Calculated properties

crystal & symmetry & theory & unit cell volume (Z = 2) [Å³] & volume per atom [Å³] \\
\hline
ZrN & P63/mmc & r2SCAN+SOC & 48.22 & 12.05 \\